DFT results

Q: What does r2SCAN meta-GGA give for Zr2Rh3Al [P63/mmc]?
A: The Al-site Vzz is -2.16 ×10²¹ V/m², the (Vxx − Vyy)/Vzz at the Al site is 0.00, the magnitude of the Al quadrupole coupling constant is 7.67 MHz and the Al NQR frequency ν_NQR (highest line) is 2.30 MHz.